First-principles data

Calculations on Mg₂NiAuN in P4/mmm with r2SCAN meta-GGA yield an elastic constant (C11) of 172 GPa, an elastic constant (C12) of 56.1 GPa, an elastic constant (C13) of 87.6 GPa, an elastic constant (C33) of 305 GPa, an elastic constant (C44) of 57.4 GPa and an elastic constant (C66) of 56.4 GPa.
With HSE06 hybrid DFT, we obtain for NiU3O10 in P-1 an electronic permittivity of 4.40, a refractive index of 2.10, a birefringence of 0.149, a reflectance below the gap of 0.125 and an electronic polarisability of 25.6 Å³ per formula unit.
With HSE06 hybrid DFT, we obtain for Fe₃CuBi₂Sb₂Te₄ in Pm (superlattice, 1/1 stacking) (remark: not the ground state) a density of states within about 0.4 eV of the Fermi level of 0.127 states/eV per atom, a spin polarisation near the Fermi level of -45.95 % and a largest spin moment on one atom of 2.981 μB.
Calculations on the (100) facet of Y₂Fe₂Si₂C in C2/m (Y termination above C) with r2SCAN meta-GGA yield a work function of 2.79 eV.
With r2SCAN meta-GGA, we obtain for Cs3(BH4)(B12H12) in P23 a mean Bader charge (Cs) of 0.90 e, a mean Bader charge (B) of 0.61 e and a mean Bader charge (H) of -0.67 e.
With r²SCAN+rVV10, we obtain for Nb₃OBr₇ in P3m1 an electron density of states mass of 5.6 m_e, an effective density of conduction states at 300 K of 3.3e+20 per cm³, a distance to the next conduction band of 0.91 eV, a hole mass of 6.2 m_e, a hole density of states mass of 14 m_e and an effective density of valence states at 300 K of 1.3e+21 per cm³.
Calculations on KH2PO4 in P21 with r2SCAN meta-GGA yield a nearest neighbours (H–O) of 1.00 Å, a nearest neighbours (P–O) of 1.49 Å and a nearest neighbours (K–O) of 2.68 Å.
With r²SCAN shifted to the HSE06 gap, we obtain for CuRuO(AsO₄) in P-1 a refractive index at long wavelengths of 2.92, an electronic permittivity of 8.51, a refractive index at 589 nm of 2.78, a birefringence at long wavelengths of 1.038, a birefringence at 589 nm of 2.415 and an onset of direct absorption at 1 per μm of 1.54 eV.
With r2SCAN meta-GGA, we obtain for Ag substituting for Mg in MgHfAl2 in P4/mmm (1 in 8) a density of states within about 0.4 eV of the Fermi level of 0.292 states/eV per atom.
Calculations on EuHg₃ in P6₃/mmc with r2SCAN meta-GGA yield a mean Bader basin volume (Eu) of 20.6 Å³ and a mean Bader basin volume (Hg) of 27.8 Å³.
With DFT (PBEsol), we obtain for MnP-type NiSi in Pnma an electron-phonon coupling constant λ of 0.211 and an electrons' mean free path at 300 K of 15.17 nm.
With r2SCAN meta-GGA, we obtain for V13W3 in Amm2 a computed band gap with spin-orbit coupling of 0.00 eV.